Calculated properties

| crystal | space group | theory | remark | result |
|---|---|---|---|---|
| Ag$_2$S$_2$SnTe | Imm2 | r2SCAN + spin-orbit coupling | The undoped crystal's own electrons and holes change the coefficient by 10 μV/K or more up to 10¹⁹ per cm³ at 600 K and up to 10¹⁹ at 900 K, and the second set's often at heavier doping and lower temperature too. Those values, of which some even have their sign reversed, hang on the gap, and on giving electrons and holes the same relaxation time. r2SCAN usually makes a gap too narrow. HSE06 gives these bands a gap of 0.94 eV | σ$_c$/τ (undoped, 300 K) 0.0011 ×10¹⁸ per Ω m s; σ$_c$/τ (undoped, 600 K) 0.11 ×10¹⁸ per Ω m s; σ$_c$/τ (undoped, 900 K) 0.59 ×10¹⁸ per Ω m s |
| AsBePSi | I2$_1$2$_1$2$_1$ | HSE06 + spin-orbit coupling | - | undoped electrical conductivity over relaxation time along the a axis at 900 K 0.00062 ×10¹⁸ per Ω m s; intrinsic electrical conductivity in the b direction divided by the relaxation time at 900 K 0.00057 ×10¹⁸ per Ω m s; σ$_c$/τ (undoped, 900 K) 0.00080 ×10¹⁸ per Ω m s |
| AsBaSe$_2$ | C2 | r2SCAN + spin-orbit coupling | - | largest principal value of the undoped σ/τ tensor at 900 K 0.0029 ×10¹⁸ per Ω m s; undoped electrical conductivity over relaxation time along the second principal axis at 900 K 0.0020 ×10¹⁸ per Ω m s; undoped σ/τ along the least conducting axis at 900 K 0.00061 ×10¹⁸ per Ω m s |
| AsBaMgPSr | Cmc2$_1$ | HSE06 + spin-orbit coupling | - | σ/τ (undoped, 900 K) 0.00052 ×10¹⁸ per Ω m s |
| Bi$_2$Ge$_2$Se$_5$ | P$\bar{3}$m1 | r2SCAN + spin-orbit coupling | The undoped crystal's own electrons and holes change the coefficient by 10 μV/K or more up to 10¹⁹ per cm³ at 600 K and up to 10²⁰ at 900 K, and the second set's often at heavier doping and lower temperature too. Those values hang on the gap, and on giving electrons and holes the same relaxation time. r2SCAN usually makes a gap too narrow. HSE06 gives these bands a gap of 0.39 eV | undoped electrical conductivity over relaxation time along the a axis at room temperature 0.011 ×10¹⁸ per Ω m s; undoped electrical conductivity over relaxation time along the a axis at 600 K 0.42 ×10¹⁸ per Ω m s; undoped electrical conductivity over relaxation time along the a axis at 900 K 1.9 ×10¹⁸ per Ω m s; σ$_c$/τ (undoped, 300 K) 0.0066 ×10¹⁸ per Ω m s; σ$_c$/τ (undoped, 600 K) 0.24 ×10¹⁸ per Ω m s; σ$_c$/τ (undoped, 900 K) 0.93 ×10¹⁸ per Ω m s |
| pyrargyrite Ag$_3$S$_3$Sb | - | r2SCAN + spin-orbit coupling | The undoped crystal's own electrons and holes change the coefficient by 10 μV/K or more up to 10¹⁸ per cm³ at 900 K, and the second set's often at heavier doping and lower temperature too. Those values hang on the gap, and on giving electrons and holes the same relaxation time. r2SCAN usually makes a gap too narrow. HSE06 gives these bands a gap of 1.44 eV | σ/τ (undoped, 600 K) 0.00058 ×10¹⁸ per Ω m s; σ/τ (undoped, 900 K) 0.022 ×10¹⁸ per Ω m s |
| CaGeSe$_2$ | Pm | HSE06 + spin-orbit coupling | - | largest principal value of the undoped σ/τ tensor at 600 K 0.00016 ×10¹⁸ per Ω m s; largest principal value of the undoped σ/τ tensor at 900 K 0.010 ×10¹⁸ per Ω m s; undoped electrical conductivity over relaxation time along the second principal axis at 600 K 0.00014 ×10¹⁸ per Ω m s; undoped electrical conductivity over relaxation time along the second principal axis at 900 K 0.0087 ×10¹⁸ per Ω m s; undoped σ/τ along the least conducting axis at 600 K 4.7e-05 ×10¹⁸ per Ω m s; undoped σ/τ along the least conducting axis at 900 K 0.0027 ×10¹⁸ per Ω m s |
| MoTe$_2$ | P$\bar{6}$m2 | r2SCAN + spin-orbit coupling | The undoped crystal's own electrons and holes change the coefficient by 10 μV/K or more up to 10¹⁹ per cm³ at 900 K, and the second set's often at heavier doping and lower temperature too. Those values hang on the gap, and on giving electrons and holes the same relaxation time. r2SCAN usually makes a gap too narrow. HSE06 gives these bands a gap of 1.17 eV | undoped electrical conductivity over relaxation time along the a axis at 600 K 0.0022 ×10¹⁸ per Ω m s; undoped electrical conductivity over relaxation time along the a axis at 900 K 0.076 ×10¹⁸ per Ω m s |